Computed values

Pb5S2Te3 (R-3m) by r2SCAN → volume of the conventional unit cell (hexagonal axes) 940.4 Å³, number of formula units Z 3
Cd2Zn5Te7 (R3m) by PBEsol → cell volume (hexagonal axes) 1246 Å³, number of formula units Z 3
TaNb2Mo5 (I4/mmm) by PET-OMat-S (machine-learned potential) → unit cell volume (16 atoms) 265.8 Å³
SnIr$_7$ (Fm$\bar{3}$m, No. 225) by revTPSS → unit cell volume 468.5 Å³, number of atoms in the cell 32
CsGeB$_3$O$_7$ (Pna2$_1$, No. 33) by SCAN → unit cell volume (Z = 4) 656.2 Å³
AlB2-type chromium diboride by PBEsol → volume of the unit cell 22.41 Å³, number of atoms in the cell 3
niobium pentoxide (Pbam, No. 55) by r2SCAN → volume of the unit cell (14 atoms) 240.8 Å³
CsBa2As5 (Cmc21) by r2SCAN+rVV10 → volume of the unit cell 1005 Å³, number of atoms in the cell 32
SnPb$_3$Se$_2$Te$_2$ (Pmmm, No. 47) by r2SCAN → unit-cell volume 254.3 Å³, number of atoms in the cell 8
bismuth telluride (Pnma, No. 62) by MACE-MPA-0+D3(BJ) (machine-learned potential) → volume of the conventional unit cell (20 atoms) 665.8 Å³
Pd$_3$Rb$_2$Se$_4$ (Fmmm, No. 69) by r2SCAN+rVV10 → unit cell volume 946.8 Å³, number of atoms in the cell 36
orthorhombic perovskite CoCaO$_3$ (Pnma, No. 62) by r2SCAN+U → unit cell volume (20 atoms) 214.6 Å³